First-principles data

r2SCAN+rVV10 with HSE06 band edges predicts that a substitutional Fe impurity at the As site in AsInSe3 (space group Cmc21, no. 36) has a transition level ε(0/−) measured from the VBM of 0.50 eV and a transition level ε(0/−) measured down from the CBM of 0.72 eV. r2SCAN with HSE06 band edges predicts that a substitutional Cl impurity at the Se site in AsRuSe (space group P21, no. 4) (2a (0.35, 0.88, 0.88)) (remark: further charges may be stable) has a transition level ε(+/0) measured from the VBM of 1.37 eV and a transition level ε(+/0) measured down from the CBM of 0.32 eV. r2SCAN with HSE06 band edges predicts that a substitutional Cl impurity at the O site in Lu2O6W (space group P212121, no. 19) (4a (0.18, 0.64, 0.82)) has a transition level ε(+/0) measured from the VBM of 3.92 eV and a transition level ε(+/0) measured down from the CBM of 1.05 eV. r2SCAN with HSE06 band edges gives a Sc vacancy in S2Sc2Se (space group Immm, no. 71) (remark: further charges may be stable) a transition level ε(3+/+) measured from the VBM of 0.32 eV, a transition level ε(3+/+) measured down from the CBM of 1.81 eV, a transition level ε(+/3−) measured from the VBM of 0.74 eV and a transition level ε(+/3−) measured down from the CBM of 1.39 eV. HSE06 predicts that a vacancy of O next to a vacancy of Y in cubic Y2O3 (space group Ia-3) has a transition level ε(−/2−) measured from the VBM of 4.35 eV, a transition level ε(−/2−) measured down from the CBM of 1.31 eV, a transition level ε(2−/3−) measured from the VBM of 5.41 eV and a transition level ε(2−/3−) measured down from the CBM of 0.25 eV. DD-RSH-CAM predicts that a substitutional Si impurity at the O site in rutile O2Ti (space group P42/mnm, no. 136) has a transition level ε(4+/3+) measured from the VBM of 3.28 eV. HSE06 predicts that an O vacancy in La2O7Zr2 (space group C2/m, no. 12) (Wyckoff position 2c at (0, 0, 0.5)) has a transition level ε(−/2−) measured from the VBM of 5.50 eV and a transition level ε(−/2−) measured down from the CBM of 0.14 eV. r2SCAN with HSE06 band edges predicts that a H interstitial in Cd4OS3 (space group Pmn21, no. 31) has a transition level ε(+/0) measured from the VBM of 1.75 eV and a transition level ε(+/0) measured down from the CBM of 0.02 eV. r2SCAN+rVV10 with HSE06 band edges gives a Zn vacancy in cubic TeZn (remark: further charges may be stable) a transition level ε(−/2−) measured from the VBM of 0.70 eV and a transition level ε(−/2−) measured down from the CBM of 1.62 eV. r2SCAN with HSE06 band edges gives F on O's site in ScVO4 (space group Cmcm) (site 8f at 0 0.24 0.04) (remark: further charges may be stable) a transition level ε(+/0) measured from the VBM of 3.35 eV and a transition level ε(+/0) measured down from the CBM of 1.28 eV. r2SCAN with HSE06 band edges gives a substitutional N impurity at the O site in BaO3Sr2 (space group P-3m1, no. 164) (2d site at (1/3, 2/3, 0.82)) (remark: further charges may be stable) a transition level ε(+/0) measured from the VBM of 1.28 eV and a transition level ε(+/0) measured down from the CBM of 2.87 eV. r2SCAN with HSE06 band edges predicts that a S vacancy in MgMo3S4 (space group P-1, no. 2) (lattice site 2i, frac. coords [0.4, 0.21, 0.14]) has a transition level ε(0/−) measured from the VBM of 1.47 eV and a transition level ε(0/−) measured down from the CBM of 0.42 eV.